| Formula | Space group | Functional | E_f [eV atom⁻¹] |
|---|---|---|---|
| SrCa2LaPt | No. 123 | DFT (r2SCAN) | -0.51 |